First-principles data

At the r²SCAN + SOC level, hole carriers in CuMg<sub>2</sub>InS<sub>4</sub> in #121 shows a (PF/τ)_max (300 K) of 24 ×10¹⁰ W/(m K² s), a (PF/τ)_max (600 K) of 32 ×10¹⁰ W/(m K² s) and a (PF/τ)_max (900 K) of 30 ×10¹⁰ W/(m K² s).
At the LDA level, BaGa<sub>2</sub>As<sub>2</sub>O<sub>7</sub> in #155 shows a theoretical band gap E<sub>g</sub> of 3.99 eV.
At the r²SCAN+rVV10 level, Sr<sub>2</sub>GeSbAs in #11 shows a CIELAB lightness of 66, a CIE 1976 a* coordinate of 1, a CIELAB yellow-blue coordinate b* of -3 and a C* (CIELAB color) of 3.
According to r²SCAN+rVV10, a (0001)-oriented Sb<sub>7</sub>Te surface in #166 has a surface ionization potential of 4.20 eV.
According to r²SCAN, Ca<sub>2</sub>ScPt<sub>4</sub>Ge<sub>3</sub> in #115 has a single-crystal elastic constant C11 of 138 GPa, a single-crystal elastic constant C12 of 61.2 GPa, a single-crystal elastic constant C13 of 114 GPa, a single-crystal elastic constant C33 of 190 GPa, a single-crystal elastic constant C44 of 38.6 GPa and a single-crystal elastic constant C66 of 4.8 GPa.
According to r²SCAN+rVV10, K2VP2S7 in C2/m has an electron effective mass along a direction 24° from the reciprocal axis c* of 6.4 m0, a conduction-band effective mass along b of 20 m0 and a m<sub>e</sub>* along [10−1] of 44 m0.
At the r²SCAN level, Sr2NdTaO6 in P21/c shows a bulk elastic modulus of 141 GPa.
At the r²SCAN + SOC level, electrons in ZrRu3C in Pm-3m (remark: The undoped crystal's own electrons and holes change the coefficient by 10 μV/K or more up to 10²¹ per cm³ at 300 K, up to 10²¹ at 600 K and up to 10²¹ at 900 K, and the second set's often at heavier doping and lower temperature too. Those values, of which some even have their sign reversed, hang on the overlap, and on giving electrons and holes the same relaxation time. r2SCAN can close a real gap. HSE06 gives these bands no gap) shows a Seebeck coefficient S at T = 900 K and doping concentration 1e+18 cm⁻³ of 2 μV K⁻¹, a Seebeck coefficient S at T = 900 K and doping concentration 1e+19 cm⁻³ of 2 μV K⁻¹, a Seebeck coefficient S at T = 900 K and doping concentration 1e+20 cm⁻³ of 2 μV K⁻¹ and a Seebeck coefficient S at T = 900 K and doping concentration 1e+21 cm⁻³ of 2 μV K⁻¹.